First-principles data

* CuZn2MnSe4 in I-42m: r²SCAN total magnetic moment per atom 0.50 μB per atom
* PuOBr2 in Immm: r2SCAN+rVV10 formation energy -2.25 eV atom⁻¹